Simulation summary

formula; space group; case; functional; energy change ΔE for the most favourable interchange of two atoms with a machine-learned force field [eV]; relative energy of the lowest alternative ordering in a small cell (MLIP) [meV per atom]
Ni3CdInS2; R-3m; pair: Cd In; a learned potential; 0.01; -4